InGaAlP3 (Imm2) was studied in GGA-PBEsol, where its static dielectric constant equals 12.4.
Within r²SCAN, NaSrSb (P63/mmc, no. 194) is found to have a calculated density of 4.11 g/cm3, a decomposition energy (negative if stable) of 65 meV atom⁻¹ and an atomization energy per atom of 2.77 eV per atom.
Mg3Al6Pb2C5 (P-3m1, no. 164) (wavelength: 633, thickness: 10) was studied in r²SCAN+rVV10, where its plasma energy (minimum over polarisation directions) equals 0.54 eV, its optical transmission window width above the lowest-energy plasmon equals 0.00 eV, its R(633 nm) equals 24 %, its Q_LSP (−ε′/ε″) at 633 nm equals 0.00, its color coordinate L* equals 68 and its CIELAB red–green component equals -11.
Within PBEsol against the same mixture, Sr4GeO6 (R-3c, no. 167) (compare: mixture) is found to have a PBEsol energy relative to the mixture of competing phases of 62 meV atom⁻¹.
Y8C6I9 (C2/m, no. 12) was studied in r²SCAN+rVV10, where its atomic volume equals 26.5 Å^3/atom.
TaVN2 (P-6m2, no. 187) was studied in GGA-PBE, where its frequency of the lowest Γ-point optical mode (negative values denote imaginary frequencies) equals 218.3 cm^-1.
La2Co2O5 (Pmc21, no. 26) was studied in r²SCAN, where its maximum local moment m_max equals 2.36 Bohr magnetons and its μ_0M_s equals 0.00 T.
Within r²SCAN, LuSi (Cmcm) is found to have a fraction of incident solar radiation absorbed by a flat surface of 51 %, a Q_LSP (−ε′/ε″) at 633 nm of 0.00, a R(633 nm) of 39 % and a luminous transmittance in daylight (10 nm film) of 30 %.